According to r²SCAN, CaSiF6 (P-31c) has a magnetic moment of 0.00 μB per formula unit. According to r²SCAN, NaTl2Cu2F6 (C2/m) has a total magnetic moment of 1.00 μB/formula unit.